First-principles data

| Crystal | Space group | Method | Net magnetic moment [μB/atom] |
|---|---|---|---|
| La4Sc | R-3m | DFT-r2SCAN | 0.00 |